## HgCr2O4 in Fd-3m
derived from the RPA on the spins' coupling (on r2SCAN+U's orbitals) results
remark: too small to rank the orders
lead of the best antiparallel order over parallel spins by the RPA: -4 meV per magnetic atom